* amorphous Al–Si–O–N (28.3 at.% Al, 11.6 at.% Si, 49.3 at.% O and 10.8 at.% N): r2SCAN+rVV10 (remark: a learned potential made the glass) gravimetric density 2.967 g/cm³, E-modulus 145.633 GPa, average cation CN 4.376, average bond length 1.790 Å, ΔE$_{form}$ -2.738 eV/atom
* In$_2$AsN in No. 4: r2SCAN+rVV10 volumetric mass density 6.13 g/cm³, energy relative to the most stable decomposition products 87 meV per atom, E$_{coh}$ per atom 3.46 eV/atom, D(E$_F$) 0.01 per eV per atom
* ScInS$_3$ in No. 36: vdW-DF-cx volumetric mass density 3.71 g/cm³, energy relative to the most stable decomposition products 56 meV per atom
* titanium(IV) oxysulfate in No. 62: DFT (r2SCAN) volumetric mass density 2.76 g/cm³, energy relative to the most stable decomposition products 6 meV per atom, E$_{coh}$ per atom 5.33 eV/atom; vs experimental value: TiO(SO4) (phase not stated): density 2.96 g/cm³
* LaRhIrSb$_2$ in No. 129: DFT (r2SCAN) volumetric mass density 10.3 g/cm³
* verneite (Na$_2$Ca$_3$Al$_2$F$_{14}$): r2SCAN+rVV10 volumetric mass density 3.09 g/cm³, energy relative to the most stable decomposition products 1 meV per atom, E$_{coh}$ per atom 5.29 eV/atom; vs experimental value: density 2.974 g/cm³ (verneite, from unit cell and empirical formula of natural sample, X-ray density)
* Ni$_3$InSnSe$_2$ in No. 166: r2SCAN+rVV10 volumetric mass density 8.02 g/cm³, energy relative to the most stable decomposition products 44 meV per atom, E$_{coh}$ per atom 4.10 eV/atom, D(E$_F$) 0.47 per eV per atom
* Ca$_2$Pd$_3$O$_8$ in No. 12: r2SCAN+U volumetric mass density 5.29 g/cm³, energy relative to the most stable decomposition products 5 meV per atom
* amorphous GeAsSe (atomic ratio Ge:As:Se = 9:39:52): r2SCAN+rVV10 (remark: a learned potential made the glass) specific mass 4.43 g/cm³
* amorphous GeTeS (atomic ratio Ge:Te:S = 22:43:35): r2SCAN+rVV10 (remark: a learned potential made the glass) gravimetric density 4.283 g/cm³, E-modulus 18.793 GPa, average coordination number 2.473, average bond length 2.453 Å, ΔE$_{form}$ -0.103 eV/atom
* Pd$_8$GaGe$_2$ in No. 71: DFT (r2SCAN) volumetric mass density 10.70 g/cm³, energy relative to the most stable decomposition products 28 meV per atom, E$_{coh}$ per atom 4.41 eV/atom, D(E$_F$) 0.29 per eV per atom
* amorphous Si–Ti–O–N (30.6 at.% Si, 3.4 at.% Ti, 62 at.% O and 4 at.% N): a learned potential specific mass 2.309 g/cm³, atom density 67.169 atoms/nm³, average cation coordination 4.030